Calculated properties

Compound & Symmetry & Functional & Result \\
\hline
matlockite-type SrFBr & P4/nmm & DFT (LDA) & unit cell volume (6 atoms) 121.9 Å³ \\
AlAuTa$_2$ & P4/mmm & HSEsol & unit-cell volume 65.72 Å³; number of formula units Z 1 \\
GaBNAs & P-6m2 & rev-vdW-DF2 & volume of the unit cell (4 atoms) 65.00 Å³ \\
LiZn & Pm-3m & PET-OMat-S (machine-learned potential) & unit cell volume 29.39 Å³; number of atoms in the cell 2; volume per atom 14.69 Å³ \\
Hf2NbO6 & P-3m1 & DFT-r2SCAN & conventional cell volume 94.68 Å³; number of formula units Z 1 \\
AlMn$_2$CuO$_6$ & Ibca & r2SCAN+U & unit-cell volume (Z = 8) 780.0 Å³; volume per atom 9.750 Å³ \\
P$_2$Te$_2$S & R$\bar{3}$m & vdW-DF-C09 & volume of the unit cell (hexagonal axes) 342.6 Å³; number of formula units Z 3; volume per atom 22.84 Å³ \\
Sn$_3$Mg$_2$O$_8$ & C2/m & DFT-r2SCAN & cell volume V 323.5 Å³; number of atoms in the cell 26; volume per atom 12.44 Å³ \\